First-principles data

compound & symmetry & functional & result \\
\hline
Na2CdSe2 & Ibam & LDA & unit cell volume (Z = 4) 485.9 Å³ \\
cubic Ba1 O6 Sr1 V1 Zr1 & F$\bar{4}$3m & MACE-MPA-0 (machine-learned potential) & unit cell volume (40 atoms) 547.5 Å³; volume per atom 13.69 Å³ \\
trigonal Al1 As1 Ga1 Sb1 & P3m1 & SevenNet-0 (machine-learned potential) & unit cell volume 106.0 Å³; number of atoms in the cell 4; volume per atom 26.50 Å³ \\
Pt3NiAl4 & R3 & LDA & unit cell volume (hexagonal axes) 327.9 Å³; number of atoms in the cell 24 \\
monoclinic Br1 Cl1 Cs1 Hg1 I1 & P2$_1$/m & GAM & unit cell volume (10 atoms) 469.1 Å³; volume per atom 46.91 Å³ \\
orthorhombic Eu1 Ga1 Pt1 & Pnma & PBE+U & unit cell volume 262.1 Å³; number of formula units Z 4 \\
trigonal C1 Hf1 N1 Zr1 & P3m1 & PBE & unit cell volume 49.59 Å³; number of atoms in the cell 4; volume per atom 12.40 Å³ \\
tetragonal GeS$_2$ (germanium disulphide) & P4$_2$/nmc & LDA & unit cell volume 124.0 Å³; number of atoms in the cell 6; volume per atom 20.67 Å³ \\
tetragonal Mo2 Nb2 Ru1 Te4 & P4/m & r2SCAN & unit cell volume (18 atoms) 556.2 Å³ \\
orthorhombic Ag2 Hg1 S2 Se2 Sn1 & Fmm2 & PBEsol & unit cell volume 819.3 Å³; number of atoms in the cell 32; volume per atom 25.60 Å³ \\
monoclinic Al2 Be1 N4 Si1 & Pc & r2SCAN & unit cell volume (Z = 2) 149.6 Å³; volume per atom 9.350 Å³ \\
monoclinic Cl1 I5 In5 & C2/m & r2SCAN+rVV10 & unit cell volume 845.9 Å³; number of atoms in the cell 22; volume per atom 38.45 Å³ \\